Calculated properties

With r2SCAN meta-GGA, we obtain for Si$_{16}$C$_{17}$ [No. 157] a shear modulus of 205 GPa and a Young's modulus of 474 GPa.
Calculations on Ta$_2$NbRh [No. 40] with r2SCAN meta-GGA yield a shear modulus of 110 GPa, a Young's modulus of 285 GPa, a Poisson ratio of 0.29, a density of 13.6 g/cm³, a hydrostatic bulk modulus of 230 GPa and a universal anisotropy index of 0.63.
Calculations on Ru5ZnSi4 [P4/mmm] with r2SCAN meta-GGA yield a shear modulus of 93.8 GPa, a Young's modulus of 250 GPa, a Poisson ratio of 0.33, a density of 9.03 g/cm³, a hydrostatic bulk modulus of 245 GPa and a universal anisotropy index of 1.2.
Calculations on V$_2$MnAl [No. 71] with r2SCAN meta-GGA yield a shear modulus of 81.9 GPa, a Young's modulus of 192 GPa, a Poisson ratio of 0.17, a density of 5.59 g/cm³, a hydrostatic bulk modulus of 98.1 GPa and a universal anisotropy index of 0.58.